Simulation summary

crystal	symmetry	functional	result
Al2 As1 In2 N3	Pm	PET-MAD-S 1.6 (machine-learned potential)	cell volume (8 atoms) 122.9 Å³
Au1 Mo1 Nb2	P4/mmm	vdW-DF-cx	unit cell volume (4 atoms) 67.88 Å³
L12 LaSn3	Pm-3m	DFT (LDA)	volume of the conventional unit cell (Z = 1) 104.5 Å³
Br7 In3 Pa1	Cm	r2SCAN+rVV10	volume of the conventional unit cell (Z = 2) 765.4 Å³